DFT results

Within DFT (r2SCAN), Ta2NbRh3 [Pmma] is found to have an energy above hull of 37 meV/atom, a cohesive energy of 6.92 eV/atom, a states at Fermi level of 0.77 per eV per atom, an unenhanced Sommerfeld coefficient of 10.80 mJ/(mol K²), a density of 13.51 g/cm³ and a formation energy with spin-orbit coupling of -0.480 eV/atom. Within DFT (r2SCAN), tetragonal V-Co-Ni compound VCo3Ni12 [No. 123] is found to have an energy above hull of 34 meV/atom, a cohesive energy of 4.70 eV/atom, a states at Fermi level of 1.15 per eV per atom, an unenhanced Sommerfeld coefficient of 43.5 mJ/(mol K²) and a density of 9.02 g/cm³. Within DFT (r2SCAN), orthorhombic HfZrAs2S2 [No. 44] is found to have an energy above hull of 3 meV/atom, a cohesive energy of 5.33 eV/atom, a states at Fermi level of 0.18 per eV per atom, an unenhanced Sommerfeld coefficient of 2.58 mJ/(mol K²), a density of 7.00 g/cm³ and a formation energy with spin-orbit coupling of -1.377 eV/atom. Within DFT (r2SCAN), tetragonal Ba-Mg-Au-Ga compound Ba2MgAu4Ga3 [No. 115] is found to have an energy above hull of 34 meV/atom, a cohesive energy of 3.43 eV/atom, a states at Fermi level of 0.68 per eV per atom, an unenhanced Sommerfeld coefficient of 16.0 mJ/(mol K²), a density of 9.23 g/cm³ and a formation energy with spin-orbit coupling of -0.643 eV/atom.